Calculations on Mn3Al5 (Cmmm) with DFT-r2SCAN yield an energy above hull (E_hull) of 8 meV per atom, an atomisation energy per atom of 3.73 eV per atom, a total density of states (TDOS) at E_F of 0.36 per eV per atom, a band value of the electronic specific heat coefficient of 6.80 mJ/(mol K²) and a calculated density of 4.40 g/cm3.
Calculations on Na2Al(OH)4Cl (P4/nmm) with DFT-r2SCAN yield a vib. entropy (50 K) of 16 J/(mol K), a vib. entropy (100 K) of 61 J/(mol K), a vib. entropy (200 K) of 149 J/(mol K), a vib. entropy (298 K) of 218 J/(mol K), a vib. entropy (600 K) of 371 J/(mol K) and a vib. entropy (1000 K) of 499 J/(mol K).
With DFT-r2SCAN, we obtain for ZrNi5Sb (P4/mmm) an energy above hull (E_hull) of 145 meV per atom, an atomisation energy per atom of 4.71 eV per atom, a total density of states (TDOS) at E_F of 0.48 per eV per atom, a band value of the electronic specific heat coefficient of 7.98 mJ/(mol K²), a calculated density of 8.48 g/cm3 and a ΔH_f (incl. SOC) of -0.206 eV per atom.
With PBEsol+DMFT, we obtain for Y2RuPtZn (Imm2) a Sommerfeld coefficient of 6.540 mJ/(mol K²).